Simulation summary

The dilute limit of Al doping in 1T-vanadium(IV) selenide was studied in r2SCAN+rVV10 (remark: it replaces V), where its solution enthalpy at the solid solubility limit equals 0.57 eV and its volume change equals 1.8 Å³ per solute atom.

Within r2SCAN+rVV10, the (311) surface plane of ZnCdSb$_{4}$ [F222] is found to have a surface energy per unit area of 0.5 J/m2.

CsErTe2 [R-3m] was studied in r2SCAN+rVV10 (remark: 4f moments left out), where its magnetic moment per atom equals 0.0 μB/atom.

Within r2SCAN's bands fitted to HSE06's (with spin-orbit coupling), MgGeAs2 [I-42d] is found to have an E$_{CBM}$ − E$_{VBM}$ of the bands used (HSE06+SOC) of 1.56 eV.